Calculations on CaNiAsH2 (P63/mmc) with r²SCAN yield an electric field gradient V$_{zz}$ at Ca of 0.44 ×10²¹ V/m², an EFG asymmetry (Ca) of 0.00, a Ca quadrupolar coupling magnitude of 0.435 MHz, a highest ν$_{NQR}$(Ca) of 0.093 MHz, an electric field gradient V$_{zz}$ at Ni of 1.94 ×10²¹ V/m² and an EFG asymmetry (Ni) of 0.00.
With r²SCAN, we obtain for La$_3$SiN$_4$F (Pnma, orthorhombic) a mean La on-site force constant of 166 N/m, a mean Si on-site force constant of 557 N/m, a mean N on-site force constant of 218 N/m and a mean F on-site force constant of 53 N/m.
With r2SCAN+rVV10, we obtain for Nb$_3$SeI$_4$Br$_3$ (P3m1, trigonal) a m$_n$* parallel to the (001) plane of 5.2 m_e and an electron effective mass along c of 1.2 m_e.
Calculations on thorium digermanide (Cmmm, orthorhombic) with r²SCAN yield a Th 6d PDOS at E$_F$ (states/eV/Th atom) of 0.28, a Th 5f PDOS at E$_F$ (states/eV/Th atom) of 0.21, a Ge 4s PDOS at E$_F$ (states/eV/Ge atom) of 0.023 and a Ge 4p PDOS at E$_F$ (states/eV/Ge atom) of 0.19.
With rigid-ion Morse (force field), we obtain for ordered Mg$_{0.75}$Zn$_{0.25}$O (Cmmm, orthorhombic) (+2% biaxial strain parallel to (001)) an atomic volume of 9.7 Å³/atom.
With r2SCAN+U, we obtain for Am$_3$Mn$_2$Sb$_3$O$_{14}$ (R$\bar{3}$m, rhombohedral) a hole effective mass in the ab plane of 2.9 m_e and a c-axis hole mass m$_h$,c of 45 m_e.
With r²SCAN, we obtain for Ba2AlGe3 (Fmmm) a Ba 5p PDOS per atom integrated over occupied states of 6.0, a mean energy of the filled barium 5p states measured from the Fermi level of -13.85 eV, an Al 3p PDOS per atom integrated over occupied states of 2.4, a mean energy of the filled aluminum 3p states measured from the Fermi level of -3.47 eV, a Ge 4s PDOS per atom integrated over occupied states of 1.4 and a mean energy of the filled germanium 4s states measured from the Fermi level of -8.89 eV.
With r2SCAN+SOC, we obtain for Ir$_2$Ti$_2$Ca (I4/mmm, tetragonal) a formation energy per atom of -0.80 eV/atom.
With r2SCAN+rVV10, we obtain for PtGeSe4 (C2/m) a hull distance of 0.0 meV per atom, an energy of cohesion of 3.87 eV/atom, a ρ$_{calc}$ of 7.26 g/cm^3 and a formation enthalpy with spin-orbit coupling of -0.370 eV/atom.
Calculations on ordered Ba$_2$CaSn$_{0.5}$Ge$_{0.5}$Te$_4$ (C2/m, monoclinic) with LDA yield a theoretical bandgap of 1.60 eV.
Calculations on PbBaTe$_2$ (P4/mmm, tetragonal) with GGA-PBEsol yield a theoretical bandgap of 1.03 eV.
With HSE06, we obtain for CoBiS (Pmn21) (+0.75% biaxial strain in the (010) plane) (remark: without LO-TO splitting) a highest-frequency Γ mode without LO–TO splitting of 336 1/cm.